Formula	Space group	Method	mh* (∥ b) [m₀]	Hole mass along the a-axis [m₀]
C14H10ClP	P21	r²SCAN+rVV10	16	24